{"formula": "KAuC₂", "sg": "P4₂/mmc", "xc": "PBEsol", "conventional cell volume (8 atoms) [Å³]": 195.1}
{"formula": "Na₃YIn₂S₆", "sg": "C2/m", "xc": "PBEsol", "cell volume (24 atoms) [Å³]": 509.8}